DFT results

crystal	space group	method	Fröhlich α for holes	dimensionless Fröhlich coupling strength for conduction electrons
AgCuCdSiSe4	#82	r²SCAN	0.68	0.28
Ge(TeO3)2	#14	r²SCAN	4.0	3.4